Computed values

Compound	Space group	Case	measured	Method	Calculated E_gap [eV]
GaAlBAs₃	Cm, monoclinic	at the lattice parameters of GaAlBP₃	-	r²SCAN+D3(BJ)	0.81
Cu₁₂Mo₃O₁₆(SO₄)₅	Pm, monoclinic	-	-	HSE06	2.88
RbCoRhSe3	P21/m	-	-	r2SCAN	0.66
CdHfN₂	I4̄2d, tetragonal	-	-	AM05	1.37
RbNa₃WO₅	C2/m, monoclinic	-	-	r2SCAN	4.22
Ca₃Th₂UN₆	C2/m, monoclinic	-	-	HSE06	0.00
VO(SeO₄)	C2/c, monoclinic	-	-	HSE06	2.57
AuTe2Cl	Cmcm	-	-	HSE06	0.00
MnTcCl₆	C2, monoclinic	-	-	HSE06	2.60
TiNiSb	F4̄3m, cubic	-	-	v2-sregTM	0.00
B2 VRu	Pm3̄m, cubic	12 GPa	VRu (CsCl type, Pm-3m) at ambient pressure: band gap 0 eV (a metal, no gap)	HISS	0.00
Pt4Cu3	R3	-	-	MS-B86bl	0.00
K₂LiEuCl₆	Fm3̄m, cubic	-	-	HSE06	2.41
K₂Hg₂CdS₄	Pbcn, orthorhombic	-	-	HSE06	2.97
BaCaAg₂As₂	P3̄m1, trigonal	uniaxial strain ε = -1.5% along [112̄0]	-	HSE06	0.49
BaCuP	P6̄m2, hexagonal	-	-	CAM-B3LYP	3.31
Sc4CPb2	I4/mmm	-	-	HSEsol	0.00
2H-stannic sulfide	P3̄m1, trigonal	-	band gap 2.3 eV (hexagonal)	GW (G0W0@r²SCAN)	2.59
BaCuO4	P-1	-	-	HSE06	2.36
Sr₂SnS₃	Immm, orthorhombic	-	-	B3LYP	2.61
SrSn₂Se₅	Pccn, orthorhombic	-	-	r²SCAN+rVV10	1.20
Sc₃MnGa₅	Amm2, orthorhombic	-	-	r2SCAN	0.00
SrAuP	Immm, orthorhombic	-	-	r²SCAN+SOC	0.00
Sn₃S	Pmm2, orthorhombic	-	-	r²SCAN+rVV10	0.00